crystal  symmetry  functional  cell volume V (8 atoms) [Å³]
tetragonal Hg2Na3Pb2Tm  P4/mmm  GGA-PBEsol  205.6